| crystal | symmetry | system | theory | result |
|---|---|---|---|---|
| luzonite-type InGa$_3$N$_4$ | - | valence-band holes | r2SCAN + spin-orbit coupling | thermopower at 900 K for a doping level of 1e+18 cm⁻³ 794 uV/K; thermopower at 900 K for a doping level of 1e+19 cm⁻³ 598 uV/K; thermopower at 900 K for a doping level of 1e+20 cm⁻³ 400 uV/K; thermopower at 900 K for a doping level of 1e+21 cm⁻³ 207 uV/K |
| SmPdSi | Pnma | - | r2SCAN | Pd–Si nearest-neighbor distance 2.53 Å; Sm–Pd nearest-neighbor distance 3.03 Å |